La2GaSi2 [P4/mbm] / DFT-PBEsol / enthalpy of formation -0.68 eV/atom
tetragonal Al₄Ni₅Mg [P4/mmm, tetragonal] / DFT-r2SCAN / Ni–Al nearest-neighbor distance 2.43 Å / Mg–Ni nearest-neighbor distance 2.67 Å
HfFe6Al6 [Immm] / DFT-r2SCAN / enthalpy of formation -0.33 eV/atom
MgNa₂Si₅O₁₂ pyroxene, antisite Na on the Mg sublattice / r2SCAN with HSE06 band edges (remark: further charges may be stable) / ε(0/-) − Ev 1.35 eV / Ec − ε(0/-) 5.65 eV
trigonal ScCdAgBr₆ [P3̄1c, trigonal] / r2SCAN+rVV10 / energy above hull (E_hull) 29 meV per atom / cohesive energy 3.24 eV/atom / mass density 4.90 g/cc
monoclinic ZrPbTl₂S₄ [C2/c, monoclinic], free holes / r2SCAN+SOC (remark: The undoped crystal's own electrons and holes change the coefficient by 10 μV/K or more up to 10¹⁸ per cm³ at 900 K, and the second set's often at heavier doping and lower temperature too. Those values hang on the gap, and on giving electrons and holes the same relaxation time. r2SCAN usually makes a gap too narrow. HSE06 gives these bands a gap of 1.19 eV) / maximum S²σ/τ at 300 K for abs(S) ≥ 100 μV/K 2.8 ×10¹⁰ W/(m K² s) / maximum S²σ/τ at 600 K for abs(S) ≥ 100 μV/K 8.9 ×10¹⁰ W/(m K² s) / maximum S²σ/τ at 900 K for abs(S) ≥ 100 μV/K 22 ×10¹⁰ W/(m K² s)
monoclinic URb₅O₅ [C2/m, monoclinic] / r2SCAN+U / CIE 1976 lightness 32 / colour parameter a* -4 / CIELAB yellow-blue coordinate b* 6 / CIELAB chroma 7
LaRhAu2 [C2/c] / DFT-r2SCAN / ρλ along the worst axis 29.3 ×10⁻¹⁶ Ω m²
tetragonal SnMgSb₂ [I4̄2d, tetragonal], at 300 K / r2SCAN+rVV10 / κ_lat 7.8 W/(m·K) / κ_lat without phonon-isotope scattering 7.9 W/(m·K) / lattice thermal conductivity at a crystallite size of 100 nm 2.9 W/(m·K) / thermal diffusivity due to phonons 6.8 mm²/s / isochoric heat capacity Cv 1.15 MJ/(m³ K) / specific-heat-weighted anharmonic phonon linewidth in percent of frequency 0.93
silicon, interstitial C atom adjacent to a substitutional Zn dopant / DFT-HSE06 (remark: Zn_Si–C_i can rearrange into a lower defect) / binding energy Eb (energy cost of separating the pair) for Zn_Si⁻ + Cᵢ⁰ → (Zn_Si-Cᵢ)⁻ 1.37 eV / binding energy Eb (energy cost of separating the pair) for Zn_Si²⁻ + Cᵢ⁰ → (Zn_Si-Cᵢ)²⁻ 0.90 eV
monoclinic Zn₂Rb₆O₅ [C2/m, monoclinic] / DFT-r2SCAN / mean atomic volume 22.2 A^3/atom
monoclinic PuAg₂O₄ [P2/m, monoclinic] / DFT-r2SCAN / μ_0M_s 0.18 T
rock-salt europium selenide / optB88-vdW / m_spin(Eu) 6.78 Bohr magnetons; vs measured: ordered moment = 6.96 μB (NaCl type, for Eu, extrapolated to 0 K)
hexagonal Sn₂Rh₃La [P6/mmm, hexagonal] / DFT-r2SCAN / DOS at EF 0.42 per eV per atom
triclinic Mg₃V₅O₁₆B₄ [P1, triclinic] / r2SCAN+U / electron DOS mass mde 23 m₀ / effective DOS Nc (T = 300 K) 2.8e+21 cm^-3 / gap to the next-higher conduction band in the same spin channel 0.02 eV / DOS effective mass m*_DOS (holes) 20 m₀ / effective density of states for holes at T = 300 K 2.3e+21 cm^-3 / splitting between the top valence band and the next same-spin band 0.25 eV
orthorhombic AuNi₃Y₄ [Pmm2, orthorhombic] / DFT-r2SCAN / computed band gap with SOC 0.00 eV
orthorhombic La₄As₃Se [Pmmm, orthorhombic] / r2SCAN+rVV10 / imaginary dielectric function ε2 (interband only) at 0.5 eV 2.4 / imaginary dielectric function ε2 (interband only) at 0.75 eV 0.68 / imaginary dielectric function ε2 (interband only) at 1 eV 0.32 / imaginary dielectric function ε2 (interband only) at 1.25 eV 0.39 / imaginary dielectric function ε2 (interband only) at 1.5 eV 1.6 / imaginary dielectric function ε2 (interband only) at 2 eV 6.1
rhombohedral CeKPo₂ [R3̄m, rhombohedral] / r2SCAN+rVV10 / energy above hull (E_hull) 0.0 meV per atom / cohesive energy 3.94 eV/atom / mass density 6.19 g/cc / formation enthalpy with spin-orbit coupling -1.308 eV/atom
orthorhombic Au₄AgCu₃ [Pmma, orthorhombic] / DFT-r2SCAN / plasma energy ħω_p 7.50 eV / rms electron group velocity at EF 10.9 ×10⁵ m/s / product of electrical resistivity ρ and carrier mean free path λ 9.93 ×10⁻¹⁶ Ω m² / lowest free-carrier plasma energy 7.41 eV / plasma frequency along the direction where it is highest 7.61 eV / ρλ along the most favorable axis 9.43 ×10⁻¹⁶ Ω m²
Hg2P2O7·2H2O [P-1], S on O's site, site 2i at 0.16 0.76 0.02, in equilibrium with the phases into which the crystal would decompose / r2SCAN with HSE06 band edges (remark: further charges may be stable) / ΔHf (EF = E_VBM + Eg/2) 5.01 eV
triclinic C₁₂H₁₈CdN₁₀O₁₀P₂ [P1̄, triclinic] / r2SCAN+rVV10 / Vzz(Cd) -4.39 ×10²¹ V/m² / asymmetry parameter of the electric field gradient at Cd 0.41 / Vzz(P) -4.45 ×10²¹ V/m² / asymmetry parameter of the electric field gradient at P 0.45
monoclinic MoYN₃ [C2/c, monoclinic], at 600 K / DFT-r2SCAN / κ_lat 3.2 W/(m·K) / κ_lat without phonon-isotope scattering 3.2 W/(m·K) / lattice thermal conductivity at a crystallite size of 100 nm 2.7 W/(m·K) / thermal diffusivity due to phonons 1.3 mm²/s / isochoric heat capacity Cv 2.53 MJ/(m³ K) / specific-heat-weighted anharmonic phonon linewidth in percent of frequency 3.9
trigonal Cr₂ZnHgO₈ [P3̄m1, trigonal] / DFT-HSE06 / computed electronic band gap 3.10 eV
SrSnS2 [Pmn21] / r2SCAN+rVV10 / bulk elastic modulus 48 GPa